Q: What does r²SCAN give for Cr on α-Ga2O3(0001)?
A: The areal energy density of the interface is 1.25 J/m^2.

Q: What does r²SCAN give for PtGe on Si(100)?
A: The areal energy density of the interface is 0.319 J/m^2.

Q: What does r²SCAN give for TiCr2 on ZnSe(110)?
A: The areal energy density of the interface is 0.72 J/m^2.

Q: What does r²SCAN give for NbCr2 on ZnS(001)?
A: The areal energy density of the interface is 0.64 J/m^2.

Q: What does r²SCAN give for WRh3 on Ge(111)?
A: The areal energy density of the interface is 0.02 J/m^2.

Q: What does r²SCAN give for Mo on InGaP2(001)?
A: The areal energy density of the interface is 0.65 J/m^2.

Task: estimate the r²SCAN result for Al on Ga2AsP(001).
Answer: areal energy density of the interface 0.523 J/m^2

Q: What does r²SCAN give for Sc on c-BN(001)?
A: The areal energy density of the interface is 0.57 J/m^2.